DFT (PBEsol) run on BaPbZr2O6 (I4mm) finished: conventional cell volume (Z = 2) = 290.2 Å³
r2SCAN meta-GGA run on YPtP (F-43m) finished: conventional cell volume (Z = 4) = 247.7 Å³
DFT-LDA run on Ag4ICl3 (Pm-3m) finished: conventional cell volume = 169.1 Å³, number of atoms in the cell = 8, volume per atom = 21.13 Å³
r2SCAN meta-GGA run on Bi₄Ti₉O₁₈ (Pmmm) finished: conventional cell volume = 851.3 Å³, number of formula units Z = 2, volume per atom = 13.73 Å³
MACE-MPA-0 (machine-learned potential) run on Sn4STe3 (R3m) finished: conventional cell volume (hexagonal axes) = 774.9 Å³, number of atoms in the cell = 24
DFT (PBE) run on Zr₂PdAu₃Zn₂ (P-4m2) finished: conventional cell volume = 142.6 Å³, number of formula units Z = 1, volume per atom = 17.82 Å³
RPBE run on NiCuAl₆ (P-6m2) finished: conventional cell volume = 125.3 Å³, number of formula units Z = 1
DFT-LDA run on CuAgBr₂ (P-4m2) finished: conventional cell volume = 97.55 Å³, number of formula units Z = 1, volume per atom = 24.39 Å³
HSE06 hybrid DFT run on Cd₃SbBrCl₂ (Pm) finished: conventional cell volume (7 atoms) = 251.2 Å³
DFT (PBE) run on Sr₂ZrTiO₆ (P4/mmm) finished: conventional cell volume (10 atoms) = 134.3 Å³, volume per atom = 13.43 Å³
DFT (PBEsol) run on NbAl₂ (I4/mmm) finished: conventional cell volume = 96.75 Å³, number of formula units Z = 2
r2SCAN meta-GGA run on PrReOsSi2 (I-4m2) finished: conventional cell volume = 178.3 Å³, number of formula units Z = 2
DFT (PBEsol) run on ZrTi2N3 (P2/m) finished: conventional cell volume = 122.6 Å³, number of atoms in the cell = 12
r2SCAN+rVV10 run on LaSi₂ (P6/mmm) finished: conventional cell volume (3 atoms) = 64.53 Å³, volume per atom = 21.51 Å³
DFT (PBEsol) run on Sr₂CaIn₃Bi₆ (C2/m) finished: conventional cell volume = 706.6 Å³, number of formula units Z = 2
DFT (PBEsol) run on InGa3P4 (Pm) finished: conventional cell volume (8 atoms) = 170.8 Å³
DFT (PBEsol) run on Mg3In2GeO8 (Cm) finished: conventional cell volume = 328.6 Å³, number of atoms in the cell = 28
r2SCAN+U+rVV10 run on CuV₂O₆ (Pbcn) finished: conventional cell volume = 355.7 Å³, number of formula units Z = 4
HSE06 hybrid DFT run on Ti₄PdPt₃Ge₄ (P-43m) finished: conventional cell volume = 207.7 Å³, number of atoms in the cell = 12, volume per atom = 17.31 Å³
r2SCAN+U run on LiVTc₂O₆ (R3) finished: conventional cell volume (hexagonal axes) = 310.2 Å³, number of formula units Z = 3
r2SCAN meta-GGA run on Sr₂HfSiO₆ (Fm-3m) finished: conventional cell volume (40 atoms) = 463.5 Å³
r2SCAN+rVV10 run on P2TeO7 (P21) finished: conventional cell volume (20 atoms) = 268.4 Å³
r2SCAN+rVV10+SOC run on ZnMg₄Se₂Te₃ (I-4m2) finished: conventional cell volume = 585.5 Å³, number of atoms in the cell = 20, volume per atom = 29.27 Å³
r2SCAN meta-GGA run on Sb2GaP2As (P3m1) (remark: doubtful: it relaxed to a cell whose proportions differ from the given one's by over 8%) finished: conventional cell volume (Z = 1) = 181.2 Å³, volume per atom = 30.20 Å³